DFT results

Task: estimate the r2SCAN result for V2Pt9In [P4/mmm].
Answer: mean Bader effective charge Q_B of V 1.44 e, mean Bader effective charge Q_B of Pt -0.44 e and mean Bader effective charge Q_B of In 1.09 e

Task: estimate the PET-MAD-S 1.6 (machine-learned potential) result for AsAuO4 [I-4].
Answer: lowest zone-centre optic mode frequency (negative when imaginary) 170.8 1/cm, lattice thermal conductivity (κ_xx + κ_yy + κ_zz)/3 at 300 K 18.42 W m⁻¹ K⁻¹, in-plane (⊥ c) lattice thermal conductivity at 300 K 24.58 W m⁻¹ K⁻¹, κ_L along the c axis at 300 K 6.106 W m⁻¹ K⁻¹ and direction-averaged lattice contribution to the thermal conductivity at 300 K with every element isotopically pure 18.43 W m⁻¹ K⁻¹

Q: What does r2SCAN+rVV10 give for Pn-3m SiC2N4(100) on Pmn21 AgCd2GaS4(100)?
A: The work of interfacial separation is 1.23 J/m^2, the minimum interfacial distance is 1.89 Å and the interface dipole barrier is 1.43 eV.

Q: What does r2SCAN give for CdHg3MgTe5 [R3m]?
A: The formation energy from the elements is -0.44 eV per atom.

Q: What does r2SCAN give for Ca2F7Sr [C2/m]?
A: The critical temperature for antiferromagnetic order is 0.78 K, the T_ord (mean field) is 1.8 K, the Weiss temperature θ_W is -1.7 K, the magnon band width is 0.99 meV and the max. magnon speed is 0.51 km/s.

Q: What does GFN1-xTB (tight binding) give for Ti3HfCN3 [P4/mmm]?
A: The lowest zone-centre optic mode frequency (negative when imaginary) is 125.7 1/cm.

Task: estimate the r2SCAN+U result for a (010)-oriented surface of kagome-staircase Ni3O8V2 (terminated by half a plane of NiO2 over NiVO2).
Answer: calculated E_g,surf 2.32 eV

Q: What does r2SCAN+rVV10 give for AlInN2(100) [wurtzite (11-20)] on top of MgSiAs2(100)?
A: The work of interfacial separation is 1.97 J/m^2, the minimum interfacial distance is 1.71 Å and the interface dipole barrier is -0.116 eV.

Q: What does r2SCAN+rVV10 give for C12H13ClN2O4 [P21]?
A: The average electron effective mass is 5.80 mₑ.

Task: estimate the r2SCAN+rVV10 result for Pt(110) on top of CoGa(110).
Answer: work of interfacial separation 4.13 J/m^2, minimum interfacial distance 2.56 Å and work function difference (Pt minus CoGa) 0.392 eV

Q: What does r2SCAN give for GaGeNY4 [Cmcm]?
A: The CIELAB lightness is 71, the a* value is 5, the colour coordinate b* is 5 and the CIELAB chroma is 7.

Q: What does r2SCAN give for MnPtTi2 [P4/mmm]?
A: The ħω_p is 5.28 eV, the RMS Fermi velocity is 4.43 ×10⁵ m/s, the ρλ is 8.70 ×10⁻¹⁶ Ω m², the minimum unscreened plasma frequency is 4.93 eV, the largest principal value of ω_p is 5.91 eV and the ρλ product along the best axis is 7.12 ×10⁻¹⁶ Ω m².

Task: estimate the r2SCAN with HSE06 band edges result for Ni on Ga's site in Ga2SiSe [I-42d] (in the growth that favours it most) (remark: further charges may be stable).
Answer: ΔH_f (E_F = E_VBM + E_g/2) 2.34 eV

Task: estimate the r2SCAN shifted to the HSE06 gap result for Al2Ba3F12 [Pnnm].
Answer: static index of refraction (electronic only) 1.50, high-frequency dielectric constant ε_∞ 2.24, n at 589 nm 1.50, double refraction at long wavelengths 0.004, optical anisotropy Δn (589 nm) 0.004 and Abbe number 110

Task: estimate the r2SCAN+rVV10 result for GaP(110) on top of ZnSiN2(010).
Answer: work of interfacial separation 1.37 J/m^2, minimum interfacial distance 1.82 Å and interface dipole barrier -0.0443 eV

Task: estimate the MACE-MPA-0 (machine-learned potential) result for Lu2ZnSi2 [Immm].
Answer: volume 19.0 A^3/atom